We ran r2SCAN+rVV10 on Cs3TmBi2Se6 (space group C2/m) (remark: 4f levels left out) and found that its E above hull is 0.0 meV/atom, its ρ is 6.18 g/cm^3 and its energy of formation including the spin-orbit interaction is -1.248 eV/atom. When BaSrPd2Tl4 (space group Amm2) is calculated with DFT (r2SCAN), the imaginary part of the interband dielectric function at 0.5 eV is 60, the imaginary part of the interband dielectric function at 0.75 eV is 41, the imaginary part of the interband dielectric function at 1 eV is 38, the imaginary part of the interband dielectric function at 1.25 eV is 26, the imaginary part of the interband dielectric function at 1.5 eV is 17 and the imaginary part of the interband dielectric function at 2 eV is 17. We ran LAK on Ti<sub>2</sub>CoRuSi<sub>2</sub> (space group R3m, rhombohedral) and found that its calculated band gap is 0.00 eV. When Ba4Fe2WMoO12 (space group C2) is calculated with r2SCAN+U, the antiferromagnetic-to-paramagnetic transition temperature is 44 K, the magnetic ordering temperature in the mean-field approximation is 54 K, the Weiss temperature is -30 K, the energy width of the spin-wave spectrum is 10 meV, the maximum magnon velocity is 4.1 km s⁻¹ and the minimum magnon velocity v<sub>min</sub> is 3.1 km s⁻¹. We ran DFT (PBEsol) on Li4SrSb2 (space group R-3m) (+4.5% shear strain between [1-100] and [0001]) (remark: without LO-TO splitting) and found that its top zone-centre optical mode is 398 cm-1. We ran DFT (r2SCAN) on ScPd5Au6 (space group Immm) and found that its 3d-projected electron count per Sc site in the occupied bands is 1.7, its occupied Sc 3d band centre relative to E<sub>F</sub> is -3.31 eV, its 4d-projected electron count per Pd site in the occupied bands is 9.4, its occupied Pd 4d band centre relative to E<sub>F</sub> is -2.31 eV, its 5d-projected electron count per Au site in the occupied bands is 9.7 and its occupied Au 5d band centre relative to E<sub>F</sub> is -4.46 eV. When Li2AuGa (space group F-43m) is calculated with DFT (PBEsol), the intrinsic resistivity at 300 K is 8.4 μΩ·cm. When Ca<sub>4</sub>NiZn<sub>3</sub> (space group Pmm2, orthorhombic) is calculated with DFT (r2SCAN), the C<sub>abs</sub>/V of a small sphere in water (400–700 nm) is 32 μm²/μm³ and the C<sub>abs</sub>/V of a small sphere in water (700–1350 nm) is 5.4 μm²/μm³. In the lab, unstrained SeO2 (P42/mbc) shows a refractive index of 1.76 (at 589 nm). We ran HSE06+BSE on SeO2 (space group P212121) (+1.2% shear strain between [100] and [001]) and found that its binding energy E<sub>b</sub> of the lowest-energy direct exciton is 1.071 eV, its lowest bright exciton energy is 3.867 eV and its refractive index at 589 nm including excitonic effects is 2.177. When Cs4HgSb2 (space group R-3m) is calculated with r2SCAN+rVV10, the slope of E<sub>g</sub> versus pressure is 152 meV/GPa, the calculated change in band gap per unit volumetric strain is -1.80 eV, the calculated dE_g^dir/d ln V is -2.46 eV and the bulk modulus is 11.8 GPa. We ran r2SCAN+rVV10 on the zirconium (10-11)/niobium phosphide (101) interface and found that its interfacial work of separation is 5.14 J/m², its minimum distance across the interface d<sub>min</sub> is 2.63 Å and its work function of Zr minus that of NbP is -1.77 eV. We ran r2SCAN+rVV10 on the scandium monogermanide (010)/vanadium tetrasulfide (11-1) interface and found that its minimum distance across the interface d<sub>min</sub> is 2.40 Å and its interface dipole barrier is -1.67 eV.